Computed values

At the r2SCAN with HSE06 band edges level, a hydrogen interstitial defect in InSiO3 (#162) (under the most favorable growth conditions for the defect) shows a formation energy E_f of the defect with charge +1 for a Fermi level at the top of the valence band of -0.93 eV, a formation energy E_f of the defect with charge 0 for a Fermi level at the top of the valence band of 2.51 eV and a formation energy E_f of the defect with charge -1 for a Fermi level at the top of the valence band of 5.36 eV. According to r2SCAN with HSE06 band edges, a magnesium atom occupying an aluminum lattice site in ordered In0.25Al0.75P (#215) (under the most favorable growth conditions for the defect) (remark: further charges may be stable) has a formation energy E_f of the defect with charge -1 for a Fermi level at the top of the valence band of 1.68 eV. At the r2SCAN+rVV10 with HSE06 band edges level, a gallium atom occupying a germanium lattice site in α-GeSe (under the most favorable growth conditions for the defect) shows a formation energy E_f of the defect with charge +1 for a Fermi level at the top of the valence band of 0.84 eV, a formation energy E_f of the defect with charge 0 for a Fermi level at the top of the valence band of 1.13 eV and a formation energy E_f of the defect with charge -1 for a Fermi level at the top of the valence band of 1.55 eV. At the r2SCAN with HSE06 band edges level, P on Si's site in K-phase YSiO2N (C2/c) (site 8f at 0.08 0.17 0.63, in the growth that favours it most) (remark: further charges may be stable; By its imaginary polar vibration the perfect crystal would distort at 0 K, and these numbers are for the undistorted form) shows a formation energy E_f of the defect with charge +1 for a Fermi level at the top of the valence band of -3.01 eV and a formation energy E_f of the defect with charge -1 for a Fermi level at the top of the valence band of 5.79 eV. According to r2SCAN+rVV10 with HSE06 band edges, a vacancy on the scandium sublattice in ScI3 (#148) (under the most favorable growth conditions for the defect) has a formation energy E_f of the defect with charge +1 for a Fermi level at the top of the valence band of 4.27 eV, a formation energy E_f of the defect with charge 0 for a Fermi level at the top of the valence band of 5.14 eV, a formation energy E_f of the defect with charge -2 for a Fermi level at the top of the valence band of 7.07 eV and a formation energy E_f of the defect with charge -3 for a Fermi level at the top of the valence band of 8.97 eV. At the r2SCAN with HSE06 band edges level, interstitial H in Mg2Si2AsP3 (C2) (in the growth that favours it most) shows a formation energy E_f of the defect with charge +1 for a Fermi level at the top of the valence band of 0.39 eV and a formation energy E_f of the defect with charge -1 for a Fermi level at the top of the valence band of 3.18 eV. According to r2SCAN+rVV10 with HSE06 band edges, a nickel atom occupying a magnesium lattice site in BaMg2Sb2 (#164) (under the most favorable growth conditions for the defect) has a formation energy E_f of the defect with charge +2 for a Fermi level at the top of the valence band of 1.75 eV, a formation energy E_f of the defect with charge +1 for a Fermi level at the top of the valence band of 1.39 eV, a formation energy E_f of the defect with charge 0 for a Fermi level at the top of the valence band of 1.44 eV, a formation energy E_f of the defect with charge -1 for a Fermi level at the top of the valence band of 2.26 eV and a formation energy E_f of the defect with charge -2 for a Fermi level at the top of the valence band of 3.85 eV. According to r2SCAN with HSE06 band edges, a samarium atom occupying a magnesium lattice site in Mg3BN3 (#123) (1a (0, 0, 0), allowed μi giving the lowest defect ΔHf) (remark: further charges may be stable) has a formation energy E_f of the defect with charge +1 for a Fermi level at the top of the valence band of 0.32 eV and a formation energy E_f of the defect with charge -1 for a Fermi level at the top of the valence band of 2.87 eV. According to r2SCAN with HSE06 band edges, interstitial H in YVO4 (Cmcm) (in the growth that favours it most) has a formation energy E_f of the defect with charge +1 for a Fermi level at the top of the valence band of -2.47 eV, a formation energy E_f of the defect with charge 0 for a Fermi level at the top of the valence band of 1.13 eV and a formation energy E_f of the defect with charge -1 for a Fermi level at the top of the valence band of 6.23 eV. At the r2SCAN with HSE06 band edges level, a vacancy on the gallium sublattice in Zn3InGaO6 (#160) (under the most favorable growth conditions for the defect) shows a formation energy E_f of the defect with charge +1 for a Fermi level at the top of the valence band of 4.89 eV, a formation energy E_f of the defect with charge -1 for a Fermi level at the top of the valence band of 6.94 eV, a formation energy E_f of the defect with charge -2 for a Fermi level at the top of the valence band of 7.31 eV and a formation energy E_f of the defect with charge -3 for a Fermi level at the top of the valence band of 9.04 eV. At the r2SCAN+rVV10 with HSE06 band edges level, S on Sb's site in kermesite (Sb2OS2) (P-1) (site 2i at 0.01 0.16 0.13, in the growth that favours it most) shows a formation energy E_f of the defect with charge -1 for a Fermi level at the top of the valence band of 4.17 eV. According to r2SCAN with HSE06 band edges, mercury on the aluminum site in defect chalcopyrite HgAl2Se4 (2b position, fractional coordinates 0, 0, 0.5, optimal growth conditions for forming the defect) (remark: further charges may be stable) has a formation energy E_f of the defect with charge +3 for a Fermi level at the top of the valence band of 0.09 eV, a formation energy E_f of the defect with charge +1 for a Fermi level at the top of the valence band of 0.77 eV, a formation energy E_f of the defect with charge 0 for a Fermi level at the top of the valence band of 1.11 eV and a formation energy E_f of the defect with charge -1 for a Fermi level at the top of the valence band of 1.89 eV. According to r2SCAN+rVV10 with HSE06 band edges, Se on P's site in Ba2In5P5 (Pnma) (site 4c at 0.38 0.25 0.51, in the growth that favours it most) has a formation energy E_f of the defect with charge +1 for a Fermi level at the top of the valence band of 0.64 eV, a formation energy E_f of the defect with charge 0 for a Fermi level at the top of the valence band of 1.48 eV and a formation energy E_f of the defect with charge -1 for a Fermi level at the top of the valence band of 2.60 eV. According to r2SCAN with HSE06 band edges, a magnesium atom occupying an indium lattice site in In3PO4 (#173) (under the most favorable growth conditions for the defect) has a formation energy E_f of the defect with charge +1 for a Fermi level at the top of the valence band of 1.33 eV, a formation energy E_f of the defect with charge 0 for a Fermi level at the top of the valence band of 2.01 eV and a formation energy E_f of the defect with charge -1 for a Fermi level at the top of the valence band of 2.83 eV. At the r2SCAN with HSE06 band edges level, an aluminum atom occupying a magnesium lattice site in ordered Mg0.8Zn0.2O (#12) (4i site, fractional coordinates 0.2, 0, 0.8, growth regime where this defect forms most readily) shows a formation energy E_f of the defect with charge +1 for a Fermi level at the top of the valence band of -2.52 eV and a formation energy E_f of the defect with charge 0 for a Fermi level at the top of the valence band of 2.85 eV. According to r2SCAN+rVV10 with HSE06 band edges, a lithium atom occupying a tin lattice site in α-SnSe (#62) (under the most favorable growth conditions for the defect) has a formation energy E_f of the defect with charge +1 for a Fermi level at the top of the valence band of 1.43 eV, a formation energy E_f of the defect with charge 0 for a Fermi level at the top of the valence band of 0.82 eV and a formation energy E_f of the defect with charge -1 for a Fermi level at the top of the valence band of 0.82 eV. According to r2SCAN+rVV10 with HSE06 band edges, a hydrogen interstitial defect in Ba4TiSb4 (#137) (under the most favorable growth conditions for the defect) has a formation energy E_f of the defect with charge +1 for a Fermi level at the top of the valence band of 0.64 eV, a formation energy E_f of the defect with charge 0 for a Fermi level at the top of the valence band of 1.32 eV and a formation energy E_f of the defect with charge -1 for a Fermi level at the top of the valence band of 2.07 eV. According to r2SCAN with HSE06 band edges, a hydrogen interstitial defect in PdSO4 (#15) (under the most favorable growth conditions for the defect) has a formation energy E_f of the defect with charge +1 for a Fermi level at the top of the valence band of -0.18 eV, a formation energy E_f of the defect with charge 0 for a Fermi level at the top of the valence band of 1.78 eV and a formation energy E_f of the defect with charge -1 for a Fermi level at the top of the valence band of 4.46 eV. According to r2SCAN+rVV10 with HSE06 band edges, silver on the indium site in ordered AgInTe0.5Se1.5 (#5) (under the most favorable growth conditions for the defect) (remark: further charges may be stable) has a formation energy E_f of the defect with charge 0 for a Fermi level at the top of the valence band of 1.92 eV and a formation energy E_f of the defect with charge -2 for a Fermi level at the top of the valence band of 2.69 eV. At the r2SCAN with HSE06 band edges level, a chlorine atom occupying an oxygen lattice site in SrSeO3 (#11) (at (0.83, 0.25, 0.89), Wyckoff 2e, for the growth condition that minimizes the defect's E_f) shows a formation energy E_f of the defect with charge +1 for a Fermi level at the top of the valence band of -0.55 eV, a formation energy E_f of the defect with charge 0 for a Fermi level at the top of the valence band of 2.41 eV and a formation energy E_f of the defect with charge -1 for a Fermi level at the top of the valence band of 5.54 eV. At the r2SCAN with HSE06 band edges level, a beryllium atom occupying a boron lattice site in ordered AgBSe0.5S1.5 (#5) (under the most favorable growth conditions for the defect) shows a formation energy E_f of the defect with charge 0 for a Fermi level at the top of the valence band of 0.70 eV and a formation energy E_f of the defect with charge -1 for a Fermi level at the top of the valence band of 0.88 eV. At the r2SCAN with HSE06 band edges level, interstitial Ca in Ca11Al14O32 (C2) (in the growth that favours it most) (remark: further charges may be stable; Its formation energy is below zero at every Fermi level, so either the crystal takes up this defect in bulk, or a competing phase that would limit it isn't listed) shows a formation energy E_f of the defect with charge +2 for a Fermi level at the top of the valence band of -9.41 eV, a formation energy E_f of the defect with charge +1 for a Fermi level at the top of the valence band of -5.14 eV and a formation energy E_f of the defect with charge 0 for a Fermi level at the top of the valence band of -0.35 eV. According to r2SCAN with HSE06 band edges, a potassium atom occupying a barium lattice site in BaDy2PdO5 (#127) (under the most favorable growth conditions for the defect) (remark: further charges may be stable) has a formation energy E_f of the defect with charge +1 for a Fermi level at the top of the valence band of 1.34 eV and a formation energy E_f of the defect with charge -1 for a Fermi level at the top of the valence band of 1.49 eV. At the r2SCAN with HSE06 band edges level, sulfur on the germanium site in GeS2 (#122) (under the most favorable growth conditions for the defect) shows a formation energy E_f of the defect with charge +2 for a Fermi level at the top of the valence band of 0.81 eV, a formation energy E_f of the defect with charge +1 for a Fermi level at the top of the valence band of 1.35 eV, a formation energy E_f of the defect with charge 0 for a Fermi level at the top of the valence band of 2.42 eV, a formation energy E_f of the defect with charge -1 for a Fermi level at the top of the valence band of 4.59 eV and a formation energy E_f of the defect with charge -2 for a Fermi level at the top of the valence band of 7.04 eV.